ScTiIr (space group P-62m) | r²SCAN | DOS at the Fermi level (SOC included): 1.07 per eV per atom | atomization energy per atom with SOC: 5.83 eV atom⁻¹
Sc₂CrAlC (space group No. 123) | r²SCAN | net spin moment: 0.00 Bohr magnetons per atom